Computed values

Co2PtSe6 (No. 12) / r2SCAN+rVV10 / reflectivity at 450 nm 44 % / reflectivity at 550 nm 45 % / reflectivity at 633 nm 43 % / reflectivity at 650 nm 43 %
thallium tantalum selenide (Tl3TaSe4) (No. 217), free carriers (electrons) / HSE06 + spin-orbit coupling / thermoelectric power at 600 K and a carrier density of 1e+18 cm⁻³ -642 μV/K / thermoelectric power at 600 K and a carrier density of 1e+19 cm⁻³ -444 μV/K / thermoelectric power at 600 K and a carrier density of 1e+20 cm⁻³ -258 μV/K / thermoelectric power at 600 K and a carrier density of 1e+21 cm⁻³ -121 μV/K
Co2(OH)3Cl (C2/m) / r2SCAN+U / μ_0M_s 0.36 T
F7LaZr (No. 4) / r²SCAN / stiffness coefficient c44 17.1 GPa / stiffness coefficient c55 16.9 GPa / stiffness coefficient c66 61.2 GPa / stiffness coefficient c15 4.4 GPa / stiffness coefficient c25 7.5 GPa / stiffness coefficient c35 -6.8 GPa
O9Pb3Ti2Zr (No. 8), V_O, crystallographic site 2a located at 0.12, 0, 0.66 / r2SCAN with HSE06 band edges (remark: further charges may be stable) / luminescence band width at 300 K for capture of a hole by the defect with charge 0 0.52 eV
Cu2NiO7Sr2Y (No. 46) / r2SCAN+U / conduction-band effective mass along b 0.70 m_e / effective electron mass in the c direction 0.71 m_e / me* along a 11 m_e
GaNiO4Zn (No. 74), Au_Zn, 1 in every 4 substituted / EV93 / DOS within ~0.4 eV of EF 0.253 states/eV per atom / spin polarization ratio near the Fermi energy 76.47 % / cell spin magnetic moment 2.998 Bohr magnetons / largest local magnetic moment (spin contribution) 0.869 Bohr magnetons
Pm-3m MgPd(100) on I41/amd ScPO4(110) / r2SCAN+rVV10 / shortest distance across the interface 2.05 Å / interfacial dipole shift -0.661 eV
Pm-3m TmIn3(100) on P63cm GdInO3(10-10) / r2SCAN+rVV10 with HSE06 band edges (remark: this method failed a lab check: a barrier's change between two metals on one substrate; 4f levels left out) / Schottky barrier height for electrons -0.150 eV / Schottky barrier height for holes 3.69 eV
PdSc2Sn2 (No. 12) / r²SCAN / G 34.5 GPa / E 91.6 GPa / Poisson's ratio σ 0.33 / D_calc 6.65 g/cm3 / bulk modulus 88.8 GPa / elastic anisotropy (universal index) 0.29
Bi3O7Ta (No. 2), Sn_Bi, 2i site at (0.27, 0.54, 0.87), under the growth conditions most favorable for the defect / r2SCAN with HSE06 band edges / defect formation energy ΔHD,q (q = 0, EF = EV) 2.18 eV / defect formation energy ΔHD,q (q = -1, EF = EV) 3.30 eV
Y5Si (C2/m) / GGA-PBEsol / average nearest-neighbor distance at the 6-coordinate Si site 2.815 Å
C12H16ZnN2S8 (C2/m) / r2SCAN+D3(BJ) / atomic volume 13.2 Å³ per atom
In2P4SnZn (No. 82), (100) surface plane / the study of adsorption in HSE06 (starting from r2SCAN's structures) / HSE06-calculated oxygen adsorption energy ΔE_O 0.12 eV / HSE06-calculated sulfur adsorption energy ΔE_S -1.25 eV / HSE06 adsorption energy difference ΔE_O* − ΔE_S* 1.37 eV
Lu2SbTe (P4/mmm) / OFR2 / DOS within ~0.2 eV of EF 0.354 states/eV per atom / ⟨vF⟩ 7.506 10⁵ m/s
CrNb7 (No. 139) / MACE-MPA-0 (machine-learned potential) / formation energy 0.04 eV atom⁻¹
CsLiSO4 (P21/c) / r²SCAN / number of 5p electrons per cesium atom in filled states 6.0 / cesium 5p band centre (filled states only, valence band top at zero) -5.97 eV / number of 3p electrons per sulfur atom in filled states 1.2 / sulfur 3p band centre (filled states only, valence band top at zero) -5.84 eV / number of 2p electrons per oxygen atom in filled states 5.0 / oxygen 2p band centre (filled states only, valence band top at zero) -2.48 eV
1L lead iodide on a hafnium(0001) electrode / r2SCAN+rVV10 (remark: the sheet didn't stay whole) / unrelaxed work of separation W_sep 2.884 J/m2 / interface distance d 2.374 Å / WF of the contact 4.624 eV / E_vac(with sheet) − E_vac(without sheet) 0.346 eV
CdCl6GeSr (No. 102) / r2SCAN+rVV10 shifted to the HSE06 gap / refractive index extrapolated to infinite wavelength 1.90 / ε_inf 3.61 / real part of the complex refractive index at 589 nm 1.96 / long-wavelength refractive-index anisotropy 0.026 / refractive-index anisotropy at 589 nm 0.021 / reciprocal dispersive power 21
Ga2In2Sr (No. 139) / r²SCAN / reflection dip wavelength λ_dip 550 nm / R at the reflectance dip 54 %
IrPdSn2 (No. 26) / r²SCAN / real dielectric function ε1(633 nm) -3.3 / optical dielectric constant (imaginary part, 633 nm) 19
Ca3Mg6SnGeSi3 (P63), (11-21) surface / r²SCAN (remark: may be polar) / surface energy γ 0.96 J/m2
CaBi4S7 (Cm), holes / r2SCAN + spin-orbit coupling (remark: The undoped crystal's own electrons and holes change the coefficient by 10 μV/K or more up to 10¹⁹ per cm³ at 900 K, and the second set's often at heavier doping and lower temperature too. Those values, of which some even have their sign reversed, hang on the gap, and on giving electrons and holes the same relaxation time. r2SCAN usually makes a gap too narrow. HSE06 gives these bands a gap of 1.00 eV) / maximum PF/τ at 300 K 11 ×10¹⁰ W/(m K² s) / maximum PF/τ at 600 K 18 ×10¹⁰ W/(m K² s) / maximum PF/τ at 900 K 22 ×10¹⁰ W/(m K² s)
α-anhydrous magnesium sulfate / r²SCAN / mh* (Fröhlich model) 2.3 m_e / me* (Fröhlich model) 0.50 m_e
F5OSrV (No. 57) / r²SCAN / number of 3d electrons per vanadium atom in filled states 2.7 / vanadium 3d band centre (filled states only, valence band top at zero) -3.00 eV / number of 2p electrons per oxygen atom in filled states 4.4 / oxygen 2p band centre (filled states only, valence band top at zero) -1.23 eV / number of 2p electrons per fluorine atom in filled states 5.6 / fluorine 2p band centre (filled states only, valence band top at zero) -1.99 eV
B4CaNi4 (No. 86) / r²SCAN / Ca 3d partial density of states at the Fermi level per eV per Ca atom 0.27 / Ni 3d partial density of states at the Fermi level per eV per Ni atom 0.55 / B 2p partial density of states at the Fermi level per eV per B atom 0.29
O4PbRb4 (No. 2) / r2SCAN shifted to the HSE06 gap / n (λ = 589 nm, E at 41° to c) 1.81 / refractive index at 589 nm in a direction 6° from the b axis 1.83 / principal refractive index at 589 nm (40° from a) 1.86
AgHfKS3 (No. 11) / r²SCAN / stiffness coefficient c11 34.1 GPa / stiffness coefficient c12 20.6 GPa / stiffness coefficient c13 30.5 GPa / stiffness coefficient c22 98.6 GPa / stiffness coefficient c23 27.3 GPa / stiffness coefficient c33 73.5 GPa
stannic sulfide (SnS2) (No. 166), P_S, Wyckoff 6c, x = 0, y = 0, z = 0.25, in the chemical potential limit that most favors the defect / r2SCAN+rVV10 with HSE06 band edges (remark: further charges may be stable) / defect formation energy ΔHD,q (q = +3, EF = EV) -2.18 eV / defect formation energy ΔHD,q (q = +2, EF = EV) -0.67 eV / defect formation energy ΔHD,q (q = 0, EF = EV) 1.80 eV / defect formation energy ΔHD,q (q = -1, EF = EV) 3.00 eV
cubic strontium titanium trioxide / r2SCAN+rVV10 / D_calc 5.15 g/cm3 / cohesive energy (E_coh) 6.61 eV atom⁻¹ [experiment: density = 5.11 g/cm³ (theoretical full density)]
Ga3Pu(BO3)4 (C2) / r2SCAN+U / computed VBM–CBM gap 1.95 eV
HfZrO4 (Pc), Si on Hf's site next to a vacancy of Hf, an ordered alloy / r²SCAN (remark: Si_Hf–v_Hf(-4) may not be converged) / metastable ε(-3/-4) − Ev 0.83 eV